Calculated properties

Formula	Symmetry	System	Theory	V/N [Å3/atom]
Ni2AuGa2	P4/mbm	-	DFT (r2SCAN)	13.3
Ti₈C₃N₄	P4₃32, #212	-	DFT (r2SCAN)	10.5
Cd3BeS3Te	P3m1	-	DFT (r2SCAN)	24.9
TaNbMo₈	Cmmm, #65	-1% isotropic strain within the (001) plane	DFT (PBEsol)	15.6
VSe2	Pnnm	-	r²SCAN+D4	20.4
PbTiTaO₆	P3̄1c, #163	-	DFT (r2SCAN)	12.8
Hf₃WN₄	Pm3̄m, #221	ISPIN = 1	DFT (r2SCAN)	11.2
YSb₃S₆	P2₁/m, #11	-	DFT (r2SCAN)	24.8